Calculated properties

[PBEsol+SOC] cobalt metal (Co), (0001) slab, approximately 10 Å thick: mean density of states in a window of roughly ±0.2 eV centred on EF = 0.919 states/eV per atom, largest local spin magnetic moment μ_spin = 1.660 μB, maximum magnitude of the site-projected orbital moment = 0.076 μB
[DFT (r2SCAN)] tetragonal MgRuRh₆ (P4/mmm): real part ε1 of the complex permittivity for 633 nm light = -32, imaginary part of the dielectric constant at a wavelength of 633 nm = 39